DFT results

## Ta6NbAl in #200
r2SCAN results
E_hull: 52 meV/atom
atomisation energy per atom: 7.30 eV/atom
density of states at the Fermi level: 0.76 per eV per atom
Sommerfeld constant without mass enhancement: 14.32 mJ/(mol K²)
volumetric mass density: 14.02 g cm⁻³
spin-orbit-corrected formation energy per atom: -0.081 eV/atom

## NiSn co-doped with Zn (1 of 10 Ni sites) and Al (2 of 10 Sn sites)
r2SCAN results
remark: it fails the test of stability
reaction volume change ΔV/V_0 (elements → compound): -7.47 %
Δ_fH: -0.240 eV/atom
formation energy relative to competing phases: 0.095 eV/atom

## TiMnAl2 in #123
r2SCAN results
E_hull: 8 meV/atom
atomisation energy per atom: 4.16 eV/atom
density of states at the Fermi level: 0.58 per eV per atom
Sommerfeld constant without mass enhancement: 5.48 mJ/(mol K²)
volumetric mass density: 4.28 g cm⁻³

## Ba2TiTaO6 in #225, at 3 GPa
PBEsol+DMFT results
Sommerfeld parameter γ: 10.61 mJ/(mol K²)

## Zr2Sb in C2/m
r2SCAN results
E_hull: 13 meV/atom
atomisation energy per atom: 5.37 eV/atom
density of states at the Fermi level: 0.52 per eV per atom
Sommerfeld constant without mass enhancement: 3.72 mJ/(mol K²)
volumetric mass density: 7.43 g cm⁻³
spin-orbit-corrected formation energy per atom: -0.731 eV/atom

## Ti3VN4 in #221
r2SCAN results
heat capacity C_v at 50 K: 8.0 J/(mol K)
heat capacity C_v at 100 K: 45.6 J/(mol K)
heat capacity C_v at 200 K: 109.6 J/(mol K)
heat capacity C_v at 298 K: 146.4 J/(mol K)
heat capacity C_v at 600 K: 183.2 J/(mol K)
heat capacity C_v at 1000 K: 193.6 J/(mol K)

## Ba2CuGaS4 in #11
r2SCAN results
heat capacity C_v at 50 K: 72.0 J/(mol K)
heat capacity C_v at 100 K: 130.4 J/(mol K)
heat capacity C_v at 200 K: 173.6 J/(mol K)
heat capacity C_v at 298 K: 187.2 J/(mol K)
heat capacity C_v at 600 K: 196.0 J/(mol K)
heat capacity C_v at 1000 K: 198.4 J/(mol K)

## Nb3B2 in P4/mbm
PBEsol+DMFT results
Sommerfeld parameter γ: 3.355 mJ/(mol K²)

## La3Rh2In3 in #12
r2SCAN results
E_hull: 0.0 meV/atom
atomisation energy per atom: 4.53 eV/atom
density of states at the Fermi level: 0.49 per eV per atom
Sommerfeld constant without mass enhancement: 9.28 mJ/(mol K²)
volumetric mass density: 7.68 g cm⁻³

## SmNi2B2 in C2/c
r2SCAN results
E_hull: 0.0 meV/atom
density of states at the Fermi level: 0.44 per eV per atom
Sommerfeld constant without mass enhancement: 5.20 mJ/(mol K²)
volumetric mass density: 7.76 g cm⁻³

## Hf2Pd5Pt5 in #12
r2SCAN results
E_hull: 19 meV/atom
atomisation energy per atom: 5.87 eV/atom
density of states at the Fermi level: 0.61 per eV per atom
Sommerfeld constant without mass enhancement: 17.3 mJ/(mol K²)
volumetric mass density: 16.42 g cm⁻³
spin-orbit-corrected formation energy per atom: -0.719 eV/atom

## Ca8NiZn2 in #12
r2SCAN results
E_hull: 63 meV/atom
atomisation energy per atom: 2.26 eV/atom
density of states at the Fermi level: 0.74 per eV per atom
Sommerfeld constant without mass enhancement: 19.0 mJ/(mol K²)
volumetric mass density: 2.30 g cm⁻³

## SrRu2Si in Cmcm
PET-MAD, harmonic, on a structure that the potential relaxed and DFT didn't results
upper edge divided by lower edge of the lowest-frequency gap in the phonon spectrum computed with a machine-learning force field (1 without a gap): 1.18
E_ZP (ML potential): 34.1 meV/atom
vibrational entropy at 298 K by a learned potential: 125.6 J/(mol K)

## Ta2NbWC4 in #99
PBEsol+DMFT results
Sommerfeld parameter γ: 7.040 mJ/(mol K²)

## hafnium aluminum oxynitride glass (Hf0.64Al0.36O0.781N0.693)
r2SCAN+rVV10 results
remark: a learned potential made the glass
lattice vibrational entropy at 300 K: 2.20 k_B per atom
zero-point energy per atom: 75.3 meV/atom

## RbLuSe2 in #166
PET-OMAD-S (machine-learned potential) results
absolute entropy at 298.15 K: 172.44 J/(mol K)

## RuCo4NiPt2 in R-3m
PBEsol+DMFT results
Sommerfeld parameter γ: 255.12 mJ/(mol K²)

## Ag7PdF12 in #148
r2SCAN results
E_hull: 67 meV/atom
atomisation energy per atom: 2.98 eV/atom
density of states at the Fermi level: 0.24 per eV per atom
Sommerfeld constant without mass enhancement: 11.4 mJ/(mol K²)
volumetric mass density: 6.07 g cm⁻³

## La3Mg7Ge4 in C2/m
r2SCAN results
E_hull: 26 meV/atom
atomisation energy per atom: 3.34 eV/atom
density of states at the Fermi level: 0.30 per eV per atom
Sommerfeld constant without mass enhancement: 10.1 mJ/(mol K²)
volumetric mass density: 4.47 g cm⁻³

## RhAl in P4/mmm
PET-OMAD-S (machine-learned potential) results
mean coefficient of linear thermal expansion at T = 300 K: 9.485 10⁻⁶/K
Grüneisen constant γ at 300 K: 1.913
C_P(T = 300 K): 45.40 J/(mol K)
absolute entropy at 298.15 K: 51.02 J/(mol K)

## Ni3Sb in #221
PBEsol+DMFT results
Sommerfeld parameter γ: 16.104 mJ/(mol K²)

## europium dibromide (EuBr2) in #85
r2SCAN+rVV10 results
vibrational entropy S_vib at T = 50 K: 27.6 J/(mol K)
vibrational entropy S_vib at T = 100 K: 65.4 J/(mol K)
vibrational entropy S_vib at T = 200 K: 113.1 J/(mol K)
vibrational entropy S_vib at T = 298 K: 141.9 J/(mol K)
vibrational entropy S_vib at T = 600 K: 193.8 J/(mol K)
vibrational entropy S_vib at T = 1000 K: 231.9 J/(mol K)
experimental value: standard entropy 168 J/(mol K) (tetragonal)

## Cu3VTe3Se in #160
harmonic phonons in HSE06 (as a correction to r2SCAN's) results
vibrational entropy at 298 K (HSE06): 304.0 J/(mol K)
heat capacity at 298 K in the harmonic approximation (HSE06): 188.8 J/(mol K)
upper edge divided by lower edge of the lowest-frequency gap in the HSE06 phonon spectrum (set to 1 without a gap): 1.05
HSE06 hybrid-functional frequency of the top Gamma-point mode excluding the LO shift: 342 1/cm
HSE06 most negative phonon frequency (0 if no imaginary modes): 0 1/cm
lowest zone-center optical phonon frequency (HSE06, imaginary shown as negative): 58 1/cm

## nickel monotelluride (NiTe) in #166, uniaxial [1-100] strain of -1%
PBEsol+DMFT results
Sommerfeld parameter γ: 3.984 mJ/(mol K²)